Simulation summary

PBE predicts that the Ti-Sn compound Ti3Sn (#223) has a unit cell volume (Z = 2) of 144.3 Å³ and a volume per atom of 18.04 Å³.